Simulation summary

formula	symmetry	observed	theory	result
SrMo2O4(AsO4)2	P21/c	-	r2SCAN	energy above hull 23 meV/atom; cohesive energy 5.09 eV/atom; density 4.33 g/cm³
Li2AgBiCl6	R3	-	r2SCAN	energy above hull 2 meV/atom; cohesive energy 3.02 eV/atom; density 3.89 g/cm³; formation energy with spin-orbit coupling -1.370 eV/atom
larsenite (O₄PbSiZn)	-	density 5.9 g/cm³ (larsenite, printed as specific gravity)	r2SCAN	energy above hull 0.0 meV/atom; cohesive energy 5.08 eV/atom; density 6.12 g/cm³; formation energy with spin-orbit coupling -2.129 eV/atom
TlAg2VS4	I-42m	-	r2SCAN	energy above hull 27 meV/atom; cohesive energy 3.60 eV/atom; density 5.30 g/cm³; formation energy with spin-orbit coupling -0.539 eV/atom